Computed values

1. B5N4As in I-4: PET-OMAD-S (machine-learned potential) cell volume V 144.6 Å³, number of formula units Z 2, volume per atom 7.231 Å³
2. trigonal NbLiO3: PBEsol cell volume V (hexagonal axes) 315.2 Å³, number of atoms in the cell 30
3. MgP2TiTe6 in C2: PBE+D3(BJ) (remark: not the ground state) cell volume V 558.5 Å³, number of atoms in the cell 20, volume per atom 27.92 Å³
4. Sb2Se2Te in C2/m: PBE+D3(BJ) cell volume V 279.4 Å³, number of formula units Z 2